Task: estimate the r²SCAN+U+rVV10 result for Mn(H2SO4)2(HSO4)2 in P21/c.
Answer: n(O 2p) per atom summed over filled states 4.9 and centroid of the occupied O 2p PDOS (E_VBM = 0) -4.31 eV